Simulation summary

According to DFT-r2SCAN, an YGe contact on c-BN(001) has an areal energy density of the interface of 2.84 J/m^2.
According to DFT-r2SCAN, a Cd contact on Cd2SeTe(001) has an areal energy density of the interface of 0.41 J/m^2.
At the DFT-r2SCAN level, an Y5Ge3 contact on AlN(0001) shows an areal energy density of the interface of 1.53 J/m^2.
At the DFT-r2SCAN level, RuO2 on Cd2SeTe(110) shows an areal energy density of the interface of 0.16 J/m^2.
According to DFT-r2SCAN, a Hf5Si3 contact on InAs(100) has an areal energy density of the interface of 0.11 J/m^2.
According to DFT-r2SCAN, a Lu3Si5 contact on Si(100), with Se segregated at the interface has an areal energy density of the interface of 0.55 J/m^2.
At the DFT-r2SCAN level, NbIr3 on Ga2AsP(110) shows an areal energy density of the interface of 0.92 J/m^2.
At the DFT-r2SCAN level, IrTe2 on AlN(0001) shows an areal energy density of the interface of 2.06 J/m^2.
At the DFT-r2SCAN level, a ScRu contact on 4H-SiC(0001) shows an areal energy density of the interface of 1.05 J/m^2.
At the DFT-r2SCAN level, a WN contact on ZnO(0001) shows an areal energy density of the interface of -1.28 J/m^2.
According to DFT-r2SCAN, a ScAs contact on GaP(100) has an areal energy density of the interface of 1.06 J/m^2.
According to DFT-r2SCAN, a NiSi2 contact on InGaP2(110) has an areal energy density of the interface of 0.83 J/m^2.